Ca3BiP in P2/m, monoclinic was studied in r2SCAN+rVV10, where its mean Bader atomic volume of calcium equals 16.0 Å^3, its mean Bader atomic volume of bismuth equals 59.3 Å^3 and its mean Bader atomic volume of phosphorus equals 44.1 Å^3.